Simulation summary

AlB2-type yttrium diboride by PBEsol => D(E) averaged from about 0.2 eV below to about 0.2 eV above EF 0.332 states/eV per atom, avg. Fermi velocity vF 5.980 10⁵ m/s, Voigt–Reuss–Hill shear modulus 159.3 GPa, Hill-averaged Young's modulus 365.7 GPa, elastic stiffness coefficient c11 378.9 GPa, elastic stiffness coefficient c12 48.82 GPa
CsCl-type ruthenium monosilicide, -0.75% uniaxial strain parallel to [110] by PBEsol => average volume per atom 12.3 Å^3/atom
NaBaSb (sodium barium antimonide) (space group P6_3/mmc, No. 194) by HSE06 => calculated bandgap energy 0.77 eV
CdNiF4 (space group P21/c) by r2SCAN+U => largest local moment 1.75 Bohr magnetons, saturation magnetic polarisation Js 0.00 T, E(lowest non-FM order) − E(FM) -15 meV per magnetic atom